DFT results

CoNi2Cu5 (C2/m) by PBEsol+DMFT → Sommerfeld coefficient γ 65.840 mJ/(mol K²)
TiMn5Al4 (P4/mmm) by DFT-r2SCAN → E_hull 53 meV per atom, cohesive energy 3.79 eV/atom, DOS(EF) 0.51 per eV per atom, unenhanced Sommerfeld coefficient γ 12.0 mJ/(mol K²), volumetric mass density 5.06 g/cm³